AlLa2O6Ru in P4/mmm, No. 123 | PET-OMat-S (machine-learned potential) | unit cell volume (Z = 1) 118.3 Å³
O6SrW2 in Pnma, No. 62 | r2SCANh | volume of the conventional unit cell (Z = 4) 469.1 Å³
Pb4Cd2Te5Se in C2/m | SevenNet-l3i5 (machine-learned potential) | conventional cell volume (24 atoms) 774.4 Å³
AsPSrTh in F-43m, No. 216 | r2SCAN+rVV10 | cell volume 1816 Å³ | number of atoms in the cell 64